1. SnSi<sub>3</sub> in R3m, rhombohedral: PBEsol volume of the unit cell (hexagonal axes) 559.7 Å³, number of atoms in the cell 24
2. Fe<sub>6</sub>CoPt<sub>5</sub> in P4/mmm, tetragonal: EAM (force field) unit cell volume (12 atoms) 150.1 Å³
3. HgSnF<sub>6</sub> in R-3, rhombohedral: optB86b-vdW cell volume V (hexagonal axes, 24 atoms) 361.9 Å³, volume per atom 15.08 Å³
4. Th<sub>2</sub>Rh<sub>12</sub>As<sub>7</sub> in P-3, trigonal: r²SCAN volume of the conventional unit cell 338.9 Å³, number of atoms in the cell 21
5. Na4SiCO6 in C2: MACE-MPA-0 (machine-learned potential) volume of the conventional unit cell 319.3 Å³, number of atoms in the cell 24
6. KLiS in P4/nmm, tetragonal: r2SCAN+rVV10 unit cell volume (Z = 2) 127.0 Å³, volume per atom 21.16 Å³
7. Cu<sub>9</sub>Si<sub>12</sub>CO<sub>32</sub>F<sub>6</sub> in P-1, triclinic: r2SCAN+U+rVV10 conventional cell volume (60 atoms) 705.0 Å³
8. FeCo<sub>3</sub>Pt in P2<sub>1</sub>/m, monoclinic: PBEsol unit cell volume (Z = 2) 116.3 Å³, volume per atom 11.63 Å³